Calculated properties

## alpha-Al$_2$O$_3$, $\mathrm{Ca_{Al}}$-$\mathrm{F_{O}}$ pair
hybrid DFT (HSE06) results
remark: shallow levels aren't counted
upper limit of the stable charge-state range: 2 e
lowest stable charge state q$_{min}$: -2 e

## 4H-SiC (P6$_3$mc), $\mathrm{Al_{Si}}$-$\mathrm{H_{i}}$ pair
hybrid DFT (HSE06) results
remark: shallow levels aren't counted
upper limit of the stable charge-state range: 0 e
lowest stable charge state q$_{min}$: -2 e